Crystal & Symmetry & System & Method & Result \\
\hline
ordered Cs$_{0.5}$Rb$_{0.5}$Ag$_{3}$Te$_{2}$ & C2/m & +1.6% uniaxial strain along [001] & DFT-HSE06 & computed smallest direct gap 2.956 eV; energy relative to the unstrained cell 0.335 meV/atom; uniaxial stress, positive in tension 0.170 GPa \\
InHHfF$_{6}$ & P1 & - & DFT-HSE06 & computed smallest direct gap 5.417 eV; shear modulus (Hill average) 2.43 GPa; Young's modulus (Hill average) 6.28 GPa; Poisson's ratio (Hill average) 0.291; longitudinal speed of sound in a polycrystal 1.483 km/s; transverse speed of sound in a polycrystal 0.805 km/s \\